Simulation summary

* CrP2O7 (space group P-1): r²SCAN+U energy above hull 76 meV/atom, density 3.12 g/cm³
* triclinic TlHg2InCl4 (space group P1): r²SCAN+rVV10 energy above hull 110 meV/atom, cohesive energy 2.41 eV/atom, density 6.10 g/cm³, formation energy with spin-orbit coupling -0.905 eV/atom
* tetragonal CoMnTeO6 (space group P42nm): r²SCAN+U energy above hull 0.0 meV/atom, density 5.98 g/cm³, formation energy with spin-orbit coupling -1.450 eV/atom
* BaLuAgTe3 (space group Cmcm): r²SCAN+rVV10 energy above hull 0.0 meV/atom, cohesive energy 4.34 eV/atom, density 7.10 g/cm³, formation energy with spin-orbit coupling -1.413 eV/atom
* monoclinic Tl2CmP2S7 (space group C2/m): r²SCAN+rVV10 energy above hull 0.0 meV/atom, cohesive energy 3.98 eV/atom, density 5.23 g/cm³, net moment 0.00 μB per formula unit, formation energy with spin-orbit coupling -0.827 eV/atom
* CuOF2 (space group C2/m): r²SCAN+rVV10 energy above hull 63 meV/atom, cohesive energy 3.53 eV/atom, density 3.92 g/cm³
* MoTe3 (space group P21/c): r²SCAN+rVV10 energy above hull 58 meV/atom, cohesive energy 3.55 eV/atom, density 7.16 g/cm³, formation energy with spin-orbit coupling -0.167 eV/atom
* tetragonal Ra2PuS6 (space group P42/nmc): r²SCAN+rVV10 energy above hull 0.0 meV/atom, cohesive energy 4.57 eV/atom, density 6.09 g/cm³, formation energy with spin-orbit coupling -1.729 eV/atom
* monoclinic Tl4OBrF (space group P21/m): r²SCAN+rVV10 energy above hull 64 meV/atom, cohesive energy 3.13 eV/atom, density 8.22 g/cm³, formation energy with spin-orbit coupling -0.961 eV/atom
* monoclinic KPdCl3 (space group C2/m): r²SCAN+rVV10 energy above hull 76 meV/atom, cohesive energy 3.16 eV/atom, density 2.91 g/cm³
* triclinic C8H10KNO6S (space group P-1): r²SCAN+rVV10 energy above hull 157 meV/atom, cohesive energy 4.75 eV/atom, density 1.77 g/cm³
* monoclinic LiAgCuF6 (space group C2/c): DFT-r2SCAN energy above hull 0.0 meV/atom, cohesive energy 3.43 eV/atom, density 4.66 g/cm³